SevenNet-0 (machine-learned potential) run on Cu8Pb (I4/mmm) finished: volume = 13.6 Å³/atom
r²SCAN run on Cu2ZnSiTe2S2 (Fmm2) finished: compression modulus = 67 GPa